First-principles data

La$_3$SrTe$_6$Y$_2$ (space group C2/m) by r²SCAN+rVV10 → distance to the convex hull 35 meV per atom, cohesive energy per atom 4.95 eV per atom, total density of states (TDOS) at E$_F$ 0.61 per eV per atom, Sommerfeld parameter γ from the bare DOS at E$_F$ 17.3 mJ/(mol K²), mass density 6.19 g/cm^3, DFT+SOC formation energy -1.745 eV per atom
RuZn2Si (space group P6_3/mmc) by r2SCAN → distance to the convex hull 89 meV per atom, cohesive energy per atom 3.74 eV per atom, total density of states (TDOS) at E$_F$ 0.37 per eV per atom, Sommerfeld parameter γ from the bare DOS at E$_F$ 3.44 mJ/(mol K²), mass density 7.39 g/cm^3
GeRhSc$_2$ (space group P2$_1$/m) by r2SCAN → distance to the convex hull 81 meV per atom, cohesive energy per atom 5.27 eV per atom, total density of states (TDOS) at E$_F$ 0.39 per eV per atom, Sommerfeld parameter γ from the bare DOS at E$_F$ 3.68 mJ/(mol K²), mass density 6.05 g/cm^3
CeS$_6$Sb$_2$Tl$_3$ (space group C2/m) by r²SCAN+rVV10 → distance to the convex hull 31 meV per atom, cohesive energy per atom 3.76 eV per atom, total density of states (TDOS) at E$_F$ 0.04 per eV per atom, Sommerfeld parameter γ from the bare DOS at E$_F$ 1.1 mJ/(mol K²), mass density 6.24 g/cm^3, DFT+SOC formation energy -0.762 eV per atom